crystal; symmetry; case; measured; functional; remark; result
Ca2PuBr6; R-3, rhombohedral; -; -; r2SCAN+rVV10; -; magnetization M 0.67 μB per atom
HgSbI3; R-3, rhombohedral; -; -; r2SCAN+rVV10; -; ΔE_f -0.20 eV atom⁻¹
LuInS2; R3m, rhombohedral; -; -; N12; -; orientationally averaged effective hole mass (harmonic average) 0.331 m₀
GdMnO3; Pnma; -; Debye temperature = 474 K (calorimetric, approximate, from low-temperature specific heat); B3LYP; -; T_Debye 463 K
ordered Mg0.75Hg0.25S; P-43m, cubic; n-type conduction; -; r2SCAN+SOC; -; "thermopower at 300 K for a doping level of 1e+18 cm⁻³ -309 uV/K; thermopower at 300 K for a doping level of 1e+19 cm⁻³ -133 uV/K; thermopower at 300 K for a doping level of 1e+20 cm⁻³ -36 uV/K"
CaIr2Ga2; I4/mmm; -; -; r²SCAN; -; electronic DOS at the Fermi energy 0.23 per eV per atom
CaCu2P4; Fddd; -; -; r²SCAN; -; "number of electrons in occupied 3d states per Cu atom 9.7; barycentre of the filled part of the Cu 3d band referenced to the Fermi energy -3.74 eV; number of electrons in occupied 3p states per P atom 3.9; barycentre of the filled part of the P 3p band referenced to the Fermi energy -4.68 eV"
Hg2Cd5S4Se3; R3m; -; -; Stillinger-Weber (force field); -; bulk modulus B 59 GPa
Ba4Fe6O12Te; I-43m; -; -; r2SCAN+U+rVV10; -; volume per atom 21.2 Å³/atom
SrRh2SnAs; P4/nmm, tetragonal; -; -; r²SCAN; -; "V_zz(As) -5.07 ×10²¹ V/m²; asymmetry parameter of the electric field gradient at As 0.00; magnitude of the As quadrupole coupling constant 38.1 MHz; position of the highest-frequency peak in the arsenic NQR spectrum 19.1 MHz"
PrTaO4; P2_1/c, monoclinic; at 300 kelvin; -; r²SCAN; -; "median group velocity of heat-carrying phonons along the direction of lowest thermal conductivity 1.4 km/s; median lifetime of phonons carrying heat along the worst-conducting direction 3.3 ps"
Pr3Si2S8Br; C2/c, monoclinic; -; density = 4.168 g/cm³ (single crystal, X-ray density); r²SCAN; -; "modulus of rigidity 20.6 GPa; Young's modulus E 54.6 GPa; Poisson ratio (ν) 0.32; D_calc 4.02 g/cm³; inverse volume compressibility 49.5 GPa; universal elastic anisotropy index 1.1"
Cu4HgF12; Immm; -; -; r²SCAN; -; "nearest-neighbour bond length d(Cu–F) 1.88 Å; nearest-neighbour bond length d(Hg–F) 2.33 Å"
TiNi4Ga; C2/m, monoclinic; -; -; r²SCAN; metallic, and in good metals electrons carry most of the heat; "K/μ 2.82; speed of longitudinal sound waves 5.85 km/s; v_t 2.87 km/s; average elastic wave velocity v_m 3.22 km/s; T_Debye 423 K; lower limit of lattice thermal conductivity 1.3 W/(m K)"
CuCr2O7·2H2O; P2_1/c, monoclinic; -; -; r2SCAN+rVV10; -; "hole effective mass at 16° from the normal to the bc plane 12 m₀; hole eff. mass (b direction) 15 m₀"
Ba5Ta4O15; P-3m1; C on O's site, site 3e at 0.5 0 0, in the growth that favours it most; -; r2SCAN with HSE06 band edges; further charges may be stable; formation energy for E_F in the middle of the band gap 3.93 eV
Co2CuNi2Al5; Amm2, orthorhombic; -; -; PBEsol; -; calculated VBM–CBM gap 0.00 eV
C18H18Cl2O; P-1; -; -; r2SCAN+rVV10; -; ΔE_f -0.08 eV atom⁻¹
chalcopyrite CuInS2; I-42d, tetragonal; -; -; r2SCAN with HSE06 band edges; -; "p-type doping limit above the VBM -0.16 eV; n-type Fermi-level limit below the conduction band edge -0.26 eV"
Ca2MgRuO6(10-1) surface; P2_1/c, monoclinic; O termination above O; -; r²SCAN; -; shift of the outer O atoms toward the vacuum, relative to the slab midplane -0.08 Å
VO(SO4)·6H2O; P-1, triclinic; -; -; r2SCAN+U+rVV10; -; "stiffness matrix element C45 1.1 GPa; stiffness matrix element C46 1.0 GPa; stiffness matrix element C56 1.5 GPa"
LiNiVO4; Pnma, orthorhombic; -; LiNiVO4 (spinel, Fd-3m): density = 4.328 g/cm³ (X-ray density); r2SCAN+U; -; "D_calc 4.07 g/cm³; E_hull (compound itself excluded from the hull) 36 meV atom⁻¹"
NaAc(CN2)2; I422, tetragonal; -; -; r²SCAN; -; "hull distance 5 meV atom⁻¹; E_coh per atom 5.69 eV atom⁻¹; D_calc 5.00 g/cm³; formation enthalpy with spin-orbit coupling -0.812 eV atom⁻¹"
Li4Ca(BO3)2; Pnnm, orthorhombic; V_B, growth conditions giving the lowest defect formation energy; -; r2SCAN with HSE06 band edges; -; "charge-state +2 formation energy (E_F at the VB maximum) 0.42 eV; charge-state +1 formation energy (E_F at the VB maximum) 0.93 eV; charge-state 0 formation energy (E_F at the VB maximum) 3.21 eV; charge-state -1 formation energy (E_F at the VB maximum) 6.04 eV; charge-state -2 formation energy (E_F at the VB maximum) 9.55 eV; charge-state -3 formation energy (E_F at the VB maximum) 13.29 eV"